Crystal	Space group	Theory	Electronic density of states at the Fermi level N(E<sub>F</sub>) [per eV per atom]
WNi<sub>3</sub>Pt<sub>4</sub>	I4/mmm, tetragonal	DFT (r2SCAN)	0.99
Y<sub>3</sub>FeSn<sub>3</sub>	C2/m, monoclinic	DFT (r2SCAN)	0.45
Sc<sub>2</sub>HfZrP<sub>4</sub>	P2/m, monoclinic	DFT (r2SCAN)	0.37
Y2Sc3Sn4	P21/c	DFT (r2SCAN)	0.48
Y<sub>3</sub>Si<sub>5</sub>	Fdd2, orthorhombic	DFT (r2SCAN)	0.39
Nb<sub>3</sub>IrN	Cmcm, orthorhombic	DFT (r2SCAN)	0.71
Bi<sub>2</sub>Cr<sub>3</sub>O<sub>8</sub>	P6<sub>3</sub>mc, hexagonal	r²SCAN+U	0.21
Y<sub>2</sub>RhAl<sub>3</sub>	R-3m, rhombohedral	DFT (r2SCAN)	0.53
Ca<sub>3</sub>YPd<sub>8</sub>	R3m, rhombohedral	DFT (r2SCAN)	0.68
Sc3SbN2	P63/mmc	DFT (r2SCAN)	0.40
Ag2Au4Zn3	C2/m	DFT (r2SCAN)	0.22
V<sub>3</sub>FeRh<sub>4</sub>	Pmc2<sub>1</sub>, orthorhombic	DFT (r2SCAN)	0.48
Pd<sub>2</sub>ZnIn<sub>4</sub>	R-3m, rhombohedral	DFT (r2SCAN)	0.39
Y5Hf3N8	R-3m	DFT (r2SCAN)	0.20
ZrTi5Pd6	Cmmm	DFT (r2SCAN)	0.86
CrRhAs	P-62m, hexagonal	DFT (r2SCAN)	0.35